Computed values

Calculations on TiAg5 [Cmmm] with HSE06 (remark: another spin order may be lower) yield a magnetic moment of 1.79 μB/formula unit.
Calculations on FeNi2P [I-4] with r²SCAN (remark: the magnetic order is undecided) yield a magnetic moment of 2.81 μB/formula unit.
With vdW-DF3-opt2, we obtain for cerium tritelluride [Cmcm] (remark: in its own antiferromagnetic order) a magnetic moment of 0.00 μB/formula unit.
Calculations on La3CuGa [P2_1/m] with r²SCAN yield a magnetic moment of 0.00 μB/formula unit.